C<sub>10</sub>H<sub>8</sub>CaF<sub>4</sub>O<sub>6</sub> in C2/c was studied in hybrid DFT (HSE06), where its calculated direct band gap equals 4.49 eV and its bandgap calculated with spin–orbit coupling (SOC) equals 4.49 eV.
CsMgAuSe<sub>2</sub> in Cmme was studied in hybrid DFT (HSE06), where its calculated direct band gap equals 2.96 eV, its bandgap calculated with spin–orbit coupling (SOC) equals 2.79 eV and its calculated min. direct gap (incl. SOC) equals 2.79 eV.